Simulation summary

According to r2SCAN meta-GGA, K3Ag2 [C2/c] has a B0 of 11 GPa.
At the r2SCAN meta-GGA level, KNaBa2Br6 [R3] (-0.75% biaxial strain in the (0001) plane) (remark: without LO-TO splitting) shows a highest phonon wavenumber at q = 0 (without LO–TO splitting) of 138 cm⁻¹.